Computed values

Within DFT-r2SCAN, the 155Gd Mössbauer spectrum of Gd3BS6 (Cmc21) is found to have an average isomer shift relative to the SmPd3 source of 0.54 mm/s.